Simulation summary

LaAlO3 glass, interstitial carbon (C_i), mean across sites
functional: DFT-r2SCAN
remark: the same calculation in HSE06 failed its lab check; a learned potential made the glass
ε(4+/3+) − Ev: 2.40 eV
ε(3+/2+) − Ev: 1.03 eV
ε(2+/+) − Ev: 2.71 eV
ε(+/0) − Ev: 2.84 eV
ε(0/-) − Ev: 2.63 eV
ε(-/2-) − Ev: 3.15 eV

orthorhombic AuGeS (space group Pca21)
functional: DFT-r2SCAN
interband ε2 averaged over 800–2500 nm: 18

triclinic BaDyFe4O7 (space group P1)
functional: r2SCAN+U
mean vibrational wavenumber of the Ba sublattice: 88 cm^-1
mean vibrational wavenumber of the Dy sublattice: 131 cm^-1
mean vibrational wavenumber of the Fe sublattice: 206 cm^-1
mean vibrational wavenumber of the O sublattice: 387 cm^-1

trigonal Au3MoP2 (space group P3)
functional: r2SCAN+rVV10
mean atomic volume: 16.8 Å3/atom

2H-S2W, niobium-on-tungsten substitution (Nb_W), growth conditions giving the lowest defect formation energy
functional: r2SCAN+rVV10 with HSE06 band edges
formation energy with the Fermi level at midgap: -0.43 eV

CdSbP (space group C2), Se on P's site
functional: DFT-HSE06
ε(+/0) − Ev: 0.71 eV
Ec − ε(+/0): 0.00 eV

C28H38Cl2Cu2N2P2PtS2 (space group P-1)
functional: r2SCAN+rVV10
distance between the nearest hydrogen and carbon atoms: 1.08 Å
distance between the nearest nitrogen and carbon atoms: 1.15 Å
nearest-neighbour C–C distance: 1.26 Å
distance between the nearest carbon and sulfur atoms: 1.75 Å
distance between the nearest carbon and phosphorus atoms: 1.81 Å
distance between the nearest copper and carbon atoms: 1.97 Å

monoclinic Cs2HISe (space group P21/m)
functional: r2SCAN+rVV10
formation energy relative to the convex hull: 10 meV per atom
atomisation energy per atom: 2.86 eV per atom
ρ: 4.42 g/cm³
energy of formation including the spin-orbit interaction: -1.240 eV per atom

rhombohedral GeSeSnTe (space group R-3m)
functional: DFT-PBEsol
elastic modulus C33: 84.91 GPa
elastic modulus C44: 58.37 GPa
Poisson's ratio (Voigt–Reuss–Hill average): 0.226
polycrystalline longitudinal elastic wave velocity vl: 4.076 km s⁻¹
S-wave velocity of the polycrystalline material: 2.427 km s⁻¹
Debye characteristic temperature from elastic data: 270.0 K

monoclinic Cu2MgSSiTe3 (space group Cm), conduction electrons
functional: r2SCAN + SOC
S at carrier concentration 1e+18 cm⁻³ and T = 300 K: -412 μV K⁻¹
S at carrier concentration 1e+19 cm⁻³ and T = 300 K: -223 μV K⁻¹
S at carrier concentration 1e+20 cm⁻³ and T = 300 K: -83 μV K⁻¹
S at carrier concentration 1e+21 cm⁻³ and T = 300 K: -51 μV K⁻¹

monoclinic Al3InP2Sb2 (space group Cm), (001) biaxial strain, ε∥ = +2%, ε⊥ = 0
functional: DFT-r2SCAN
minimum optical phonon frequency ω_min at the Γ point (imaginary modes negative): 59.39 cm^-1

orthorhombic Ca2FeMnO5 (space group Pnma)
functional: r2SCAN+U
Fe a-axis RMS displacement at 298 K: 0.075 Å
rms displacement of Fe along the b axis at 298 K: 0.065 Å
rms vibrational amplitude of iron in the c direction at 298 K: 0.076 Å
O a-axis RMS displacement at 298 K: 0.092 Å
rms displacement of O along the b axis at 298 K: 0.088 Å
rms vibrational amplitude of oxygen in the c direction at 298 K: 0.087 Å

triclinic Li12Mo5O17 (space group P-1)
functional: r2SCAN+U
mean atomic volume: 9.2 Å3/atom

phosphorus(010) [Cmce] covered by Cu6Sn5(001) [C2/c]
functional: r2SCAN+rVV10
closest atomic contact across the interface: 2.21 Å
interfacial dipole: -0.12 eV

KB5O7(OH)2·H2O (space group P21/c), (110) surface, ending in H over BO, from the bulk band edges
functional: DFT-HSE06
E_vac − E_VBM: 8.23 eV

monoclinic Ca2RhSn2 (space group C2/m)
functional: DFT-r2SCAN
L*: 74
CIELAB a* (+ red, − green): 0.00
CIELAB b*: 1
CIELAB chroma C*: 1

hexagonal BaPt (space group P63/mmc)
functional: r2SCAN+rVV10
ρ: 9.24 g/cm³
formation energy with respect to competing phases: -31 meV per atom
atomisation energy per atom: 5.03 eV per atom
density of states at the Fermi level: 0.24 per eV per atom

cubic CoF2 (space group Pa-3)
functional: DFT-HSE06
calculated direct gap Eg^dir: 5.02 eV

Ti5TaIr2 (space group P-4m2), neutral Ti-on-Ta antisite, 32-atom cell, from the pure elements
functional: DFT-PBEsol
formation enthalpy: -0.06 eV

rhombohedral AgBF10Hg (space group R-3)
functional: r2SCAN+rVV10
mean atomic volume: 12.5 Å3/atom

vanadium digermanide/InAlAs2(001)
functional: DFT-r2SCAN
energy per unit interface area: 1.23 J/m^2

trigonal B2GdO6Rb3 (space group P-3m1)
functional: DFT-r2SCAN
asymptotic Curie temperature: -0.91 K

tetragonal SbSrTi (space group I4/mmm), constrained to the SrScSb lattice
functional: PBEsol+DMFT
largest long-lived d-shell local moment in the paramagnetic state: 1.478 μB
largest instantaneous d-shell moment m_inst: 2.085 μB

hexagonal Fe3GaSi2 (space group P6/mmm), (0001) biaxial strain, ε∥ = +1.6%, ε⊥ = 0
functional: DFT-r2SCAN
average nearest-neighbour interatomic distance: 2.427 Å
min. Si–1NN distance: 2.413 Å
longest center-to-vertex distance in the Si coordination polyhedron: 2.413 Å

NaPrRuH6 (space group F-43m)
functional: DFT-PBEsol
mean atomic volume: 9.9 Å3/atom

triclinic C12H14N2O10U (space group P-1)
functional: r2SCAN+rVV10
C24: -1.9 GPa
C25: -1.2 GPa
C26: 0.6 GPa
C34: 2.3 GPa
C35: 2.0 GPa
C36: 2.6 GPa

orthorhombic Ag2BaS4Zr (space group I222)
functional: r2SCAN+rVV10
C44: 10.8 GPa
C55: 7.9 GPa
C66: 18.0 GPa

cubic MnRh (space group Pm-3m)
functional: DFT-r2SCAN
real part of the dielectric function at 633 nm: -2.4
imaginary permittivity ε″ at 633 nm: 27

orthorhombic CdCo2F8Zn (space group Cmmm)
functional: r2SCAN+U
frequency of the highest phonon mode: 520 cm^-1
highest Γ-point LO phonon wavenumber: 514 cm^-1
phonon band centre: 251 cm^-1
Debye temperature from the first moment of the phonon density of states: 481 K
maximum phonon gap width Δω_max: 0 cm^-1
zero-point energy: 46.6 meV per atom

cubic GeHf3O8 (space group P-43m), antimony-on-germanium substitution (Sb_Ge)
functional: r2SCAN with HSE06 band edges
zero-phonon line energy E_ZPL for capture of a hole by the defect with charge -1: 4.08 eV
relaxation energy for hole capture in charge state -1: 1.13 eV
mean phonon energy ħω for hole capture at q = -1: 71 meV
lower bound on the HR factor for hole capture at charge -1: 15.8
luminescence band maximum for radiative capture of a hole by the defect with charge -1: 2.94 eV

Ca2PtAl3 (space group P63/mmc)
functional: DFT-r2SCAN
abs. cross section per particle volume (small sphere in water, 400–700 nm): 15 μm²/μm³
abs. cross section per particle volume (small sphere in water, 700–1350 nm): 4.8 μm²/μm³

monoclinic MgO16P4Si2Zn (space group C2/m)
functional: SevenNet-0 (machine-learned potential)
formation enthalpy: -2.32 eV per atom